- ilmenite-type CaSnO3 (10-14)/cubic Li2Te (110) heterojunction, fit 2: r2SCAN+rVV10 with HSE06 band edges valence band lineup (CaSnO3 measured from Li2Te) -3.04 eV, conduction band lineup (CaSnO3 measured from Li2Te) -1.15 eV
- hexagonal PdAuAl (P-62m): r2SCAN+rVV10 E_f -0.62 eV atom⁻¹
- cubic Ti2MoIr (Fm-3m): DFT (r2SCAN) bulk elastic modulus 221 GPa
- Ag3Sc3HfS8 (C2/m): DFT (r2SCAN) bulk elastic modulus 36 GPa
- tetragonal AuSn3Se2 (I4/mmm): r2SCAN+rVV10 volume per atom 24.7 A^3/atom
- orthorhombic GeSi4C (Imm2): hybrid DFT (HSE06) (remark: doubtful) theoretical VBM–CBM gap 0.27 eV
- RbAg3Zn4F12 (Im-3): DFT (r2SCAN) volume per atom 12.8 A^3/atom
- monoclinic V3WMo3 (P2_1/m): DFT (r2SCAN) average Bader volume of V 11.0 Å3, average Bader volume of W 19.4 Å3, average Bader volume of Mo 16.5 Å3
- monoclinic Pt5Zn (C2/m): DFT (r2SCAN) reflectance at 450 nm 65 %, reflectance at 550 nm 70 %, reflectance at 633 nm 74 %, reflectance at 650 nm 74 %
- orthorhombic SrRu2GeAs (Fmm2), ordered, space group I4mm: vdW-DF3-opt1 N(E) within ~0.4 eV of EF 0.487 states/eV per atom
- tetragonal Sr5GeSi2 (I4/mcm): DFT (r2SCAN) average Bader volume of Sr 23.5 Å3, average Bader volume of Ge 61.6 Å3, average Bader volume of Si 40.5 Å3
- Y3Ag3TeS8 (R-3m), holes: r2SCAN + SOC peak τ-scaled power factor σS²/τ at 300 K 14 ×10¹⁰ W/(m K² s), peak τ-scaled power factor σS²/τ at 600 K 42 ×10¹⁰ W/(m K² s), peak τ-scaled power factor σS²/τ at 900 K 69 ×10¹⁰ W/(m K² s)
- orthorhombic Cs4Cu3Ag (Pmm2), biaxially strained by +1% in the (001) plane: DFT (r2SCAN) volume per atom 40.2 A^3/atom
- monoclinic Pd2Cu5Au5 (C2/m): DFT (r2SCAN) bare intraband plasma frequency ħω_p 6.45 eV, lowest principal unscreened plasma frequency 5.63 eV, localized surface plasmon resonance quality factor −ε1/ε2 at 633 nm 0.78, total solar absorptance of an opaque surface 28 %, visible light transmission (VLT) through a 10 nm film 33 %, spectral extent of optical hyperbolicity 0.00 eV
- Pt8ReO4(PO4)(SO4)6 (P2): DFT (r2SCAN) elastic shear modulus 15 GPa, E-modulus 38 GPa
- GaAlN2 (Cm), -0.8% biaxial strain in the (001) plane: DFT (PBEsol) effective mass of electrons 0.25 m0
- tetragonal Ba5Pt2Sn (I4/mcm): SevenNet-l3i5 (machine-learned potential) elastic tensor component C44 13.70 GPa, ν (Hill average) 0.332, longitudinal wave speed cL in a polycrystal 2.574 km s⁻¹, transverse acoustic velocity vT in polycrystalline form 1.292 km s⁻¹, θD from elastic constants 128.1 K
- tetragonal Ba2SnTe2F2 (P-4m2): r2SCAN+rVV10 effective mass of electrons 1.20 m0
- trigonal cobalt dibromide (CoBr2) (P-3m1): r2SCAN+U+rVV10 Br quadrupolar coupling magnitude 28.0 MHz, highest Br NQR frequency 14.0 MHz
- hexagonal LiBaBi (P6_3/mmc): r2SCAN shifted to the HSE06 gap + SOC n⊥c (λ = 589 nm) 3.88, n (E ∥ c, λ = 589 nm) 4.39
- PdCu4AuSb (I4/mmm), (001) surface, slab: large: RPBE RPBE adsorption energy of S 0.25 eV
- epsilon-FeSi (P213), (210) surface: DFT (r2SCAN) work function φ 4.72 eV
- triclinic ZnTiSb2O6 (P1): DFT (r2SCAN) energy separation ΔE to the next valence band 0.20 eV
- trigonal Cd7MgS6Se2 (P3m1): SevenNet-0 (machine-learned potential) E_f -0.72 eV atom⁻¹
- tetragonal Fe5Ga (P4/mmm), keeping the Fe5Si lattice: DFT (r2SCAN) total magnetic moment per atom 2.08 μ_B/atom
- monoclinic Bi10O12(SeO4)3 (C2): DFT (r2SCAN) O 2p orbital occupancy per atom 4.9, occupied O 2p band center relative to the valence band maximum -2.55 eV
- rhombohedral LaY2ScSe6 (R3), 600 K: r2SCAN+rVV10 phonon frequency below which 50% of the heat is carried for a grain size of 100 nm 33 cm^-1, phonon frequency below which 90% of the heat is carried for a grain size of 100 nm 129 cm^-1
- Se2S (P21): r2SCAN+rVV10 and r2SCAN second-order elastic constant C46 -0.3 GPa
- W3MoS3Se5 (P3m1), +2% biaxial strain in the (0001) plane, other dimensions held: r2SCAN+D3(BJ) lowest zone-center optical phonon frequency (negative if imaginary) 15.28 cm^-1
- orthorhombic SrCu3O4 (Cmmm): DFT (PBEsol) volume per atom 13.1 A^3/atom
- monoclinic Cd2Mn3O8 (C2/m): r2SCAN+U magnetic ordering (Curie) temperature 47 K, MFA critical temperature Tc 96 K, Weiss temperature 94 K, magnon band width 28 meV, quadratic spin-wave dispersion coefficient 14 meV Å², exchange stiffness constant 0.35 pJ/m
- Ca2AuSn3 (Fmmm): DFT (r2SCAN) imaginary part of the interband dielectric function at 3 eV 15, imaginary part of the interband dielectric function at 5 eV 6.1